Calculated properties

Q: What does r²SCAN's bands fitted to HSE06's (with spin-orbit coupling) give for LuCuCd2Se4 in R3m?
A: The HSE06+SOC band gap of the bands used is 1.50 eV.